Computed values

Task: estimate the N12 result for tetragonal Rb2Mg2AsSb (space group P4mm).
Answer: cell volume V 184.5 Å³, number of atoms in the cell 6 and volume per atom 30.75 Å³

Task: estimate the r²SCAN result for CsMn3CoP3 (space group Pmm2).
Answer: cell volume V (Z = 1) 158.7 Å³